Sc₃ZrFe₈ (R3m) by r²SCAN => zz component of the Zr electric-field-gradient tensor in its principal axis system -0.16 ×10²¹ V/m², quadrupole asymmetry parameter for zirconium 0.00, Zr quadrupolar coupling constant C_Q (absolute value) 0.694 MHz, highest zero-field quadrupole resonance frequency of the Zr nuclei 0.208 MHz
NdCoSi (P4/nmm) by r²SCAN => zz component of the Co electric-field-gradient tensor in its principal axis system -4.92 ×10²¹ V/m², quadrupole asymmetry parameter for cobalt 0.74, Co quadrupolar coupling constant C_Q (absolute value) 49.9 MHz, highest zero-field quadrupole resonance frequency of the Co nuclei 10.1 MHz, zz component of the Si electric-field-gradient tensor in its principal axis system 1.09 ×10²¹ V/m², quadrupole asymmetry parameter for silicon 0.31
Sn2GeAsP2 (Fmm2) by r²SCAN => zz component of the As electric-field-gradient tensor in its principal axis system -4.34 ×10²¹ V/m², quadrupole asymmetry parameter for arsenic 0.95, As quadrupolar coupling constant C_Q (absolute value) 32.6 MHz, highest zero-field quadrupole resonance frequency of the As nuclei 18.6 MHz, zz component of the P electric-field-gradient tensor in its principal axis system -1.93 ×10²¹ V/m², quadrupole asymmetry parameter for phosphorus 0.56
FrAmTe₄ (P4/nbm) by r2SCAN+rVV10 => zz component of the Fr electric-field-gradient tensor in its principal axis system -18.3 ×10²¹ V/m², quadrupole asymmetry parameter for francium 0.05, zz component of the Te electric-field-gradient tensor in its principal axis system 66.3 ×10²¹ V/m², quadrupole asymmetry parameter for tellurium 0.45
SrTa₂O₆ (strontium metatantalate) (C2/m) by r²SCAN => zz component of the Sr electric-field-gradient tensor in its principal axis system 5.27 ×10²¹ V/m², quadrupole asymmetry parameter for strontium 0.33, Sr quadrupolar coupling constant C_Q (absolute value) 38.9 MHz, highest zero-field quadrupole resonance frequency of the Sr nuclei 6.42 MHz, zz component of the Ta electric-field-gradient tensor in its principal axis system -14.8 ×10²¹ V/m², quadrupole asymmetry parameter for tantalum 0.39
UPd₅Al₂ (I4/mmm) by r²SCAN => zz component of the Al electric-field-gradient tensor in its principal axis system -0.35 ×10²¹ V/m², quadrupole asymmetry parameter for aluminum 0.00, Al quadrupolar coupling constant C_Q (absolute value) 1.23 MHz, highest zero-field quadrupole resonance frequency of the Al nuclei 0.370 MHz
Sc3NiGa3 (C2/m) by r²SCAN => zz component of the Ni electric-field-gradient tensor in its principal axis system 3.15 ×10²¹ V/m², quadrupole asymmetry parameter for nickel 0.09, Ni quadrupolar coupling constant C_Q (absolute value) 12.3 MHz, highest zero-field quadrupole resonance frequency of the Ni nuclei 6.17 MHz
K₃LuV₂O₈ (P2₁/m) by r²SCAN => zz component of the Lu electric-field-gradient tensor in its principal axis system -5.75 ×10²¹ V/m², quadrupole asymmetry parameter for lutetium 0.49, Lu quadrupolar coupling constant C_Q (absolute value) 485 MHz, highest zero-field quadrupole resonance frequency of the Lu nuclei 101 MHz
Sc₄Pt₅Ag (P4/mmm) by r²SCAN => zz component of the Ag electric-field-gradient tensor in its principal axis system 8.74 ×10²¹ V/m², quadrupole asymmetry parameter for silver 0.00
Sc₂HfN₂ (R3̄m) by r²SCAN => zz component of the Sc electric-field-gradient tensor in its principal axis system -0.51 ×10²¹ V/m², quadrupole asymmetry parameter for scandium 0.00, Sc quadrupolar coupling constant C_Q (absolute value) 2.71 MHz, highest zero-field quadrupole resonance frequency of the Sc nuclei 0.580 MHz, zz component of the Hf electric-field-gradient tensor in its principal axis system 1.15 ×10²¹ V/m², quadrupole asymmetry parameter for hafnium 0.00
WCr₄Ga (F4̄3m) by r²SCAN => zz component of the W electric-field-gradient tensor in its principal axis system 0.00 ×10²¹ V/m², zz component of the Cr electric-field-gradient tensor in its principal axis system -4.97 ×10²¹ V/m², quadrupole asymmetry parameter for chromium 0.00, Cr quadrupolar coupling constant C_Q (absolute value) 18.0 MHz, highest zero-field quadrupole resonance frequency of the Cr nuclei 9.01 MHz, zz component of the Ga electric-field-gradient tensor in its principal axis system 0.00 ×10²¹ V/m²
NdRuSi2 (P21/m) by r²SCAN => zz component of the Ru electric-field-gradient tensor in its principal axis system -3.19 ×10²¹ V/m², quadrupole asymmetry parameter for ruthenium 0.24, Ru quadrupolar coupling constant C_Q (absolute value) 35.5 MHz, highest zero-field quadrupole resonance frequency of the Ru nuclei 10.5 MHz
Sr₃Mg₂ (P4/mbm) by r²SCAN => zz component of the Mg electric-field-gradient tensor in its principal axis system -0.43 ×10²¹ V/m², quadrupole asymmetry parameter for magnesium 0.40, Mg quadrupolar coupling constant C_Q (absolute value) 2.05 MHz, highest zero-field quadrupole resonance frequency of the Mg nuclei 0.598 MHz
Cs₂NaCaBr₅ (Cmc2₁) by r2SCAN+rVV10 => zz component of the Na electric-field-gradient tensor in its principal axis system 1.03 ×10²¹ V/m², quadrupole asymmetry parameter for sodium 0.74, Na quadrupolar coupling constant C_Q (absolute value) 2.59 MHz, highest zero-field quadrupole resonance frequency of the Na nuclei 1.41 MHz, zz component of the Ca electric-field-gradient tensor in its principal axis system 1.32 ×10²¹ V/m², quadrupole asymmetry parameter for calcium 0.23
Mg2TiIr5Si2 (P4/mbm) by r²SCAN => zz component of the Mg electric-field-gradient tensor in its principal axis system 0.74 ×10²¹ V/m², quadrupole asymmetry parameter for magnesium 0.96, Mg quadrupolar coupling constant C_Q (absolute value) 3.55 MHz, highest zero-field quadrupole resonance frequency of the Mg nuclei 0.944 MHz, zz component of the Ti electric-field-gradient tensor in its principal axis system -2.49 ×10²¹ V/m², quadrupole asymmetry parameter for titanium 0.00
K2Fe(CO3)2 (C2/m) by r2SCAN+U => zz component of the K electric-field-gradient tensor in its principal axis system 2.04 ×10²¹ V/m², quadrupole asymmetry parameter for potassium 0.03, K quadrupolar coupling constant C_Q (absolute value) 2.97 MHz, highest zero-field quadrupole resonance frequency of the K nuclei 1.48 MHz, zz component of the Fe electric-field-gradient tensor in its principal axis system -17.2 ×10²¹ V/m², quadrupole asymmetry parameter for iron 0.84
Fe₁₃Si₂ (P1̄) by r²SCAN => zz component of the Si electric-field-gradient tensor in its principal axis system 0.68 ×10²¹ V/m², quadrupole asymmetry parameter for silicon 0.15
Y₃Rh₄Zn₄ (Immm) by r²SCAN => zz component of the Zn electric-field-gradient tensor in its principal axis system -1.97 ×10²¹ V/m², quadrupole asymmetry parameter for zinc 0.46, Zn quadrupolar coupling constant C_Q (absolute value) 5.82 MHz, highest zero-field quadrupole resonance frequency of the Zn nuclei 1.68 MHz
Ba₃Y₂WO₉ (P3̄m1) by r²SCAN => zz component of the Y electric-field-gradient tensor in its principal axis system -0.25 ×10²¹ V/m², quadrupole asymmetry parameter for yttrium 0.00, zz component of the W electric-field-gradient tensor in its principal axis system 2.78 ×10²¹ V/m², quadrupole asymmetry parameter for tungsten 0.00
SrFe2AsP (I4mm) by r²SCAN => zz component of the Sr electric-field-gradient tensor in its principal axis system -2.03 ×10²¹ V/m², quadrupole asymmetry parameter for strontium 0.45, Sr quadrupolar coupling constant C_Q (absolute value) 15.0 MHz, highest zero-field quadrupole resonance frequency of the Sr nuclei 2.45 MHz, zz component of the Fe electric-field-gradient tensor in its principal axis system 2.78 ×10²¹ V/m², quadrupole asymmetry parameter for iron 0.95
CsSiF₅ (Imm2) by r²SCAN => zz component of the Cs electric-field-gradient tensor in its principal axis system -4.50 ×10²¹ V/m², quadrupole asymmetry parameter for cesium 0.52, Cs quadrupolar coupling constant C_Q (absolute value) 0.373 MHz, highest zero-field quadrupole resonance frequency of the Cs nuclei 0.078 MHz, zz component of the Si electric-field-gradient tensor in its principal axis system 2.11 ×10²¹ V/m², quadrupole asymmetry parameter for silicon 0.88
NaAgAu₂Br₆ (P1) by r2SCAN+rVV10 => zz component of the Na electric-field-gradient tensor in its principal axis system 0.32 ×10²¹ V/m², quadrupole asymmetry parameter for sodium 0.76, Na quadrupolar coupling constant C_Q (absolute value) 0.805 MHz, highest zero-field quadrupole resonance frequency of the Na nuclei 0.440 MHz, quadrupole asymmetry parameter for silver 0.66
RhPd3 (I4/mmm) by r²SCAN => zz component of the Rh electric-field-gradient tensor in its principal axis system -0.66 ×10²¹ V/m², quadrupole asymmetry parameter for rhodium 0.00
RbHIBr (Pm) by r2SCAN+rVV10 => zz component of the Br electric-field-gradient tensor in its principal axis system 35.8 ×10²¹ V/m², quadrupole asymmetry parameter for bromine 0.09, Br quadrupolar coupling constant C_Q (absolute value) 267 MHz, highest zero-field quadrupole resonance frequency of the Br nuclei 134 MHz
HfFeSi (Pnma) by r²SCAN => zz component of the Si electric-field-gradient tensor in its principal axis system 1.08 ×10²¹ V/m², quadrupole asymmetry parameter for silicon 0.12
SrNiZn (C2/m) by r²SCAN => zz component of the Sr electric-field-gradient tensor in its principal axis system 4.13 ×10²¹ V/m², quadrupole asymmetry parameter for strontium 0.45, Sr quadrupolar coupling constant C_Q (absolute value) 30.4 MHz, highest zero-field quadrupole resonance frequency of the Sr nuclei 4.99 MHz, zz component of the Ni electric-field-gradient tensor in its principal axis system 1.01 ×10²¹ V/m², quadrupole asymmetry parameter for nickel 0.70
NiCoGaO₄ (P4₁22) by r2SCAN+U => zz component of the Ni electric-field-gradient tensor in its principal axis system -0.29 ×10²¹ V/m², quadrupole asymmetry parameter for nickel 0.69, Ni quadrupolar coupling constant C_Q (absolute value) 1.12 MHz, highest zero-field quadrupole resonance frequency of the Ni nuclei 0.602 MHz, zz component of the Co electric-field-gradient tensor in its principal axis system -1.47 ×10²¹ V/m², quadrupole asymmetry parameter for cobalt 0.01
Mn₂GaC (R3̄m) by r²SCAN => zz component of the Mn electric-field-gradient tensor in its principal axis system -1.14 ×10²¹ V/m², quadrupole asymmetry parameter for manganese 0.00, Mn quadrupolar coupling constant C_Q (absolute value) 9.09 MHz, highest zero-field quadrupole resonance frequency of the Mn nuclei 2.73 MHz, zz component of the Ga electric-field-gradient tensor in its principal axis system -10.1 ×10²¹ V/m², quadrupole asymmetry parameter for gallium 0.00
FrLiMoO₄ (F4̄3m) by r2SCAN+U => zz component of the Fr electric-field-gradient tensor in its principal axis system 0.00 ×10²¹ V/m², zz component of the Li electric-field-gradient tensor in its principal axis system 0.00 ×10²¹ V/m², zz component of the Mo electric-field-gradient tensor in its principal axis system 0.00 ×10²¹ V/m², zz component of the O electric-field-gradient tensor in its principal axis system 1.24 ×10²¹ V/m², quadrupole asymmetry parameter for oxygen 0.00, O quadrupolar coupling constant C_Q (absolute value) 0.770 MHz
CrRhPd₂ (P4/mmm) by r²SCAN => zz component of the Pd electric-field-gradient tensor in its principal axis system -3.55 ×10²¹ V/m², quadrupole asymmetry parameter for palladium 0.96, Pd quadrupolar coupling constant C_Q (absolute value) 56.6 MHz, highest zero-field quadrupole resonance frequency of the Pd nuclei 15.1 MHz
AgZnIn₂ (R3̄m) by r²SCAN => zz component of the In electric-field-gradient tensor in its principal axis system -10.2 ×10²¹ V/m², quadrupole asymmetry parameter for indium 0.00, In quadrupolar coupling constant C_Q (absolute value) 191 MHz, highest zero-field quadrupole resonance frequency of the In nuclei 31.8 MHz
CaY3Te4 (Cmmm) by r2SCAN+rVV10 => zz component of the Ca electric-field-gradient tensor in its principal axis system 0.07 ×10²¹ V/m², quadrupole asymmetry parameter for calcium 0.58, Ca quadrupolar coupling constant C_Q (absolute value) 0.074 MHz, highest zero-field quadrupole resonance frequency of the Ca nuclei 0.015 MHz